Simulation summary

We ran r2SCAN on Y2HfIr4Si3 (P-4m2) and found that its single-crystal elastic constant C11 is 260 GPa, its single-crystal elastic constant C12 is 147 GPa, its single-crystal elastic constant C13 is 136 GPa, its single-crystal elastic constant C33 is 278 GPa, its single-crystal elastic constant C44 is 55.0 GPa and its single-crystal elastic constant C66 is 108 GPa.